Computed values

compound & space group & case & functional & mean atomic volume [Å^3/atom] \\
\hline
In$_5$I$_5$Br & C2/m, #12 & - & r2SCAN+rVV10 & 39.1 \\
Fr$_2$CuCl$_5$ & P4/mmm, #123 & +0.75% (001) biaxial strain & DFT (PBEsol) & 32.8 \\
Li$_3$LaAs$_2$ & P-3m1, #164 & - & DFT (PBEsol) & 18.7 \\
Ni1 O6 Ru1 Sr2 & I4/m, no. 87 & - & r2SCAN+U & 12.0 \\
Nb$_4$V$_2$Cu$_3$Au & Amm2, #38 & - & PET-OMAD-S (machine-learned potential) & 14.9 \\
Lu2AsBi & P4/nmm & - & r2SCAN meta-GGA & 30.1 \\
NbAl & P2$_1$/m, #11 & - & r2SCAN meta-GGA & 16.7 \\
Cd$_4$HgSTe$_4$ & R3m, #160 & - & r2SCAN meta-GGA & 33.2 \\
Ta2NiIrP2 & Pmn21 & 2 + 2 superlattice & r2SCAN meta-GGA & 13.7 \\
Sr2PN3 & Cmcm & - & r2SCAN meta-GGA & 15.1 \\
CaBe$_{13}$ & Fm-3c, #226 & - & r2SCAN meta-GGA & 9.6 \\
Ba$_2$MnSnSe$_5$ & Cmc2$_1$, #36 & - & r2SCAN+rVV10 & 28.7 \\